Task: estimate the r²SCAN+rVV10 result for K (110)/Ta$_{2}$C (01−11).
Answer: work of separation (WoS) 0.94 J m-2, interfacial work of adhesion (bounded above by 2γ of the metal) 0.26 J m-2, Young–Dupré contact angle 0 deg and interlayer distance at the interface 2.95 Å